DFT results

r2SCAN+rVV10 gives CsAgCdCl₄ (P2₁/m) an energy above hull (E_hull) of 82 meV per atom, a crystal binding energy relative to isolated atoms of 2.95 eV/atom and a ρ of 4.03 g/cm^3.
DFT (r2SCAN) gives ordered Ga₀.₂₅Al₀.₇₅N (Cm) an energy above hull (E_hull) of 5 meV per atom, a crystal binding energy relative to isolated atoms of 5.48 eV/atom and a ρ of 4.03 g/cm^3.
r2SCAN+rVV10 gives MgSnGeBr6 (P42nm) an energy above hull (E_hull) of 72 meV per atom, a crystal binding energy relative to isolated atoms of 2.99 eV/atom, a ρ of 4.19 g/cm^3 and an E_form (SOC) of -0.957 eV/atom.
r2SCAN+U gives K₄U₃O₁₀ (Cmmm) an energy above hull (E_hull) of 20 meV per atom and a ρ of 6.02 g/cm^3.
DFT (r2SCAN) predicts that TiRuZn₄ (F-43m) has an energy above hull (E_hull) of 10 meV per atom, a crystal binding energy relative to isolated atoms of 3.11 eV/atom and a ρ of 8.38 g/cm^3.
r2SCAN+rVV10 predicts that TlCrSnS₄ (Pm) has an energy above hull (E_hull) of 0.0 meV per atom, a crystal binding energy relative to isolated atoms of 3.86 eV/atom, a ρ of 4.93 g/cm^3 and an E_form (SOC) of -0.707 eV/atom.
r2SCAN+rVV10 gives C₁₀H₁₀K₂O₈S₂ (P2₁/c) an energy above hull (E_hull) of 150 meV per atom, a crystal binding energy relative to isolated atoms of 4.83 eV/atom and a ρ of 1.89 g/cm^3.
r2SCAN+rVV10 predicts that Rb₂InBr₅ (I4mm) has an energy above hull (E_hull) of 49 meV per atom, a crystal binding energy relative to isolated atoms of 2.96 eV/atom and a ρ of 3.77 g/cm^3.
DFT (r2SCAN) predicts that Cs2CdP2O7 (Pnma) has an energy above hull (E_hull) of 0.0 meV per atom, a crystal binding energy relative to isolated atoms of 4.75 eV/atom and a ρ of 4.04 g/cm^3.
DFT (r2SCAN) gives CePaO₄ (R-3m) an energy above hull (E_hull) of 0.0 meV per atom, a crystal binding energy relative to isolated atoms of 7.59 eV/atom, a ρ of 8.69 g/cm^3 and an E_form (SOC) of -3.982 eV/atom.
Measurements on Rb2ThO3 (cubic) find a density of 6.069 g/cm³ (theoretical (X-ray) density). DFT (r2SCAN) predicts that Rb₂ThO₃ (C2/m) has an energy above hull (E_hull) of 0.0 meV per atom, a crystal binding energy relative to isolated atoms of 5.41 eV/atom, a ρ of 6.16 g/cm^3 and an E_form (SOC) of -2.748 eV/atom.
r2SCAN+rVV10 gives C₁₄H₁₄BrNO₅ (P2₁) an energy above hull (E_hull) of 320 meV per atom, a crystal binding energy relative to isolated atoms of 4.84 eV/atom and a ρ of 1.74 g/cm^3.
r2SCAN+rVV10 gives NaBaSbSe₃ (P2₁/c) an energy above hull (E_hull) of 0.0 meV per atom, a crystal binding energy relative to isolated atoms of 3.68 eV/atom, a ρ of 4.77 g/cm^3 and an E_form (SOC) of -1.300 eV/atom.
r2SCAN+U gives Ba₂FeNbO₆ (barium iron niobate) (Fm-3m) an energy above hull (E_hull) of 0.0 meV per atom and a ρ of 6.44 g/cm^3.
r2SCAN+rVV10 predicts that C₁₀H₉I₃N₂ (P-1) has an energy above hull (E_hull) of 220 meV per atom, a crystal binding energy relative to isolated atoms of 4.71 eV/atom, a ρ of 2.71 g/cm^3 and an E_form (SOC) of -0.043 eV/atom.
r2SCAN+rVV10 gives SrPbSiS₄ (P2₁/m) an energy above hull (E_hull) of 4 meV per atom, a crystal binding energy relative to isolated atoms of 4.46 eV/atom, a ρ of 4.45 g/cm^3 and an E_form (SOC) of -1.252 eV/atom.
DFT (r2SCAN) predicts that K₂Li₂PbO₄ (C2/m) has an energy above hull (E_hull) of 0.0 meV per atom, a crystal binding energy relative to isolated atoms of 3.72 eV/atom, a ρ of 4.98 g/cm^3 and an E_form (SOC) of -1.577 eV/atom.
DFT (r2SCAN) predicts that TlMgRuF₆ (Cm) has an energy above hull (E_hull) of 41 meV per atom, a crystal binding energy relative to isolated atoms of 4.26 eV/atom, a ρ of 5.28 g/cm^3 and an E_form (SOC) of -2.527 eV/atom.
r2SCAN+rVV10 gives C₁₁H₁₂N₂O₄S (P-1) an energy above hull (E_hull) of 262 meV per atom, a crystal binding energy relative to isolated atoms of 4.81 eV/atom and a ρ of 1.64 g/cm^3.
DFT (r2SCAN) gives CaPtTeO6 (P312) an energy above hull (E_hull) of 0.0 meV per atom, a crystal binding energy relative to isolated atoms of 4.58 eV/atom, a ρ of 6.47 g/cm^3 and an E_form (SOC) of -1.573 eV/atom.
r2SCAN+rVV10 gives C₇H₁₁MnN₂O₄P (P2₁) an energy above hull (E_hull) of 150 meV per atom, a crystal binding energy relative to isolated atoms of 4.73 eV/atom and a ρ of 1.90 g/cm^3.
r2SCAN+U predicts that Sc₂NpO₆ (P4₂/mnm) has an energy above hull (E_hull) of 0.0 meV per atom and a ρ of 6.11 g/cm^3.
r2SCAN+rVV10 predicts that Tl₃Hg₂PaSe₆ (C2/m) has an energy above hull (E_hull) of 2 meV per atom, a crystal binding energy relative to isolated atoms of 3.34 eV/atom, a ρ of 8.23 g/cm^3 and an E_form (SOC) of -0.681 eV/atom.
r2SCAN+U predicts that Sr₂Cu(BO₃)₂ (C2/m) has an energy above hull (E_hull) of 6 meV per atom and a ρ of 4.55 g/cm^3.
r2SCAN+rVV10 gives TlYSeS (P-6m2) an energy above hull (E_hull) of 6 meV per atom, a crystal binding energy relative to isolated atoms of 4.78 eV/atom, a ρ of 6.20 g/cm^3 and an E_form (SOC) of -1.627 eV/atom.
r2SCAN+rVV10 predicts that C₂₀H₁₈ (P-1) has an energy above hull (E_hull) of 206 meV per atom, a crystal binding energy relative to isolated atoms of 5.11 eV/atom and a ρ of 1.28 g/cm^3.
DFT (r2SCAN) predicts that Rb2Mg3F8 (C2/m) has an energy above hull (E_hull) of 64 meV per atom, a crystal binding energy relative to isolated atoms of 4.60 eV/atom and a ρ of 3.22 g/cm^3.
DFT (r2SCAN) gives CsLiPbF₆ (P312) an energy above hull (E_hull) of 32 meV per atom, a crystal binding energy relative to isolated atoms of 3.76 eV/atom, a ρ of 4.45 g/cm^3 and an E_form (SOC) of -2.583 eV/atom.
r2SCAN+rVV10 gives K₂PuBr₂Cl₄ (C2/m) an energy above hull (E_hull) of 9 meV per atom, a crystal binding energy relative to isolated atoms of 3.63 eV/atom, a ρ of 3.73 g/cm^3 and an E_form (SOC) of -2.118 eV/atom.
Experimentally, CaCl2·2H2O (Pbcn) has a density of 1.85 g/cm³ (298 K). r2SCAN+rVV10 gives CaCl₂·2H₂O (Pbcn) an energy above hull (E_hull) of 18 meV per atom, a crystal binding energy relative to isolated atoms of 3.87 eV/atom and a ρ of 1.93 g/cm^3.
r2SCAN+rVV10 gives LiPbAuSe₂ (P2/c) an energy above hull (E_hull) of 67 meV per atom, a crystal binding energy relative to isolated atoms of 3.43 eV/atom, a ρ of 7.75 g/cm^3 and an E_form (SOC) of -0.594 eV/atom.
r2SCAN+U gives HgCoPu2O8 (Cmmm) an energy above hull (E_hull) of 63 meV per atom, a ρ of 9.06 g/cm^3 and an E_form (SOC) of -2.178 eV/atom.